DFT results

crystal  symmetry  functional  result
Ca12Cu6In  Im-3  r²SCAN  mean atoms-in-molecules (AIM) basin volume for Ca 18.7 Å3; mean atoms-in-molecules (AIM) basin volume for Cu 39.0 Å3; mean atoms-in-molecules (AIM) basin volume for In 71.0 Å3
ZnTi2Se4  Fd-3m  r²SCAN  mean atoms-in-molecules (AIM) basin volume for Zn 14.7 Å3; mean atoms-in-molecules (AIM) basin volume for Ti 10.6 Å3; mean atoms-in-molecules (AIM) basin volume for Se 29.4 Å3